First-principles data

Compound	Symmetry	System	Functional	Remark	Result
amorphous Zr2Al2O7	-	Zr on Al's site, mean over sites	DFT-HSE06	this method failed its lab check; a learned potential made the glass	(+1/0) CTL above the VBM 4.45 eV; (+1/0) CTL below the CBM 0.82 eV; (0/−1) CTL above the VBM 4.31 eV; (0/−1) CTL below the CBM 0.96 eV; (+1/−1) CTL above the VBM 4.38 eV; (+1/−1) CTL below the CBM 0.89 eV
Zr3O3N2	Cm	Cl_O, site 2a at 0.9 0 0.55	DFT-HSE06	-	(+1/0) CTL above the VBM 3.48 eV; (+1/0) CTL below the CBM 0.40 eV; (0/−1) CTL above the VBM 3.72 eV; (0/−1) CTL below the CBM 0.16 eV
BN	F-43m	(Mg_B + Si_B) complex	DFT-HSE06	at or just beyond a band edge in HSE06	(0/−2) CTL above the VBM 6.10 eV; (0/−2) CTL below the CBM -0.30 eV
ferroelectric orthorhombic HfO2	-	Se_O, site 4a at 0.13 0.43 0.36	DD-RSH-CAM	-	(+4/+2) CTL above the VBM 1.99 eV; (+4/+2) CTL below the CBM 5.20 eV; (+2/0) CTL above the VBM 2.80 eV; (+2/0) CTL below the CBM 4.39 eV
ordered CdSe0.25S0.75	Pmn2_1	V_S, site 4b at 0.25 0.33 0.11	DFT-HSE06	further charges may be stable	(+2/0) CTL above the VBM 1.23 eV; (+2/0) CTL below the CBM 0.81 eV
ScSbSe3	P2_1/m	Sb_Se, site 2e at 0.4 0.25 0.16	r2SCAN+rVV10 with HSE06 band edges	-	(0/−1) CTL above the VBM 0.03 eV; (0/−1) CTL below the CBM 1.10 eV
KBi4F13	I-4	Mg on Bi's site	r2SCAN with HSE06 band edges	further charges may be stable	(0/−1) CTL above the VBM 1.57 eV; (0/−1) CTL below the CBM 5.03 eV
SrIn2P2	P63/mmc	Ge on P's site	r2SCAN+rVV10 with HSE06 band edges	-	(0/−1) CTL above the VBM 0.01 eV; (0/−1) CTL below the CBM 1.01 eV
Bi2Se2S	Pnma	S_i	DFT-HSE06	-	(+2/0) CTL above the VBM 0.64 eV; (+2/0) CTL below the CBM 0.90 eV; (0/−2) CTL above the VBM 1.41 eV; (0/−2) CTL below the CBM 0.12 eV
ordered ZnSe0.75S0.25	P-43m	S_Zn	DD-RSH-CAM	-	(−1/−2) CTL above the VBM 2.13 eV; (−1/−2) CTL below the CBM 1.08 eV
SrY2Si3O10	P-1	V_Sr	DD-RSH-CAM	-	(+2/+1) CTL above the VBM 2.33 eV; (+2/+1) CTL below the CBM 6.52 eV
non-crystalline Al0.5N0.5	-	V_Al, mean over sites	DFT-HSE06	this method failed its lab check in oxides; a learned potential made the glass	(−1/−2) CTL above the VBM 1.46 eV; (−1/−2) CTL below the CBM 2.06 eV; (−2/−3) CTL above the VBM 1.73 eV; (−2/−3) CTL below the CBM 1.79 eV; (−1/−3) CTL above the VBM 1.60 eV; (−1/−3) CTL below the CBM 1.92 eV
amorphous Si4O5N2	-	interstitial Co, mean over sites	DFT-r2SCAN	the same calculation in HSE06 failed its lab check in oxides; a learned potential made the glass	(+2/+1) CTL above the VBM 0.22 eV; (+1/0) CTL above the VBM 2.10 eV
1T-TiS2	-	S_i	DD-RSH-CAM	further charges may be stable	(+4/0) CTL above the VBM 0.38 eV; (+4/0) CTL below the CBM 0.25 eV
aluminum molybdenum oxide Al2Mo3O12	Pbcn	Cl_O, site 8d at 0.17 0.14 0.19	r2SCAN with HSE06 band edges	further charges may be stable	(+1/0) CTL above the VBM 3.58 eV; (+1/0) CTL below the CBM 1.71 eV
Mg2OSe	Pmmn	V_O	DFT-HSE06	further charges may be stable	(+2/+1) CTL above the VBM 1.13 eV; (+2/+1) CTL below the CBM 2.44 eV; (+1/0) CTL above the VBM 1.72 eV; (+1/0) CTL below the CBM 1.85 eV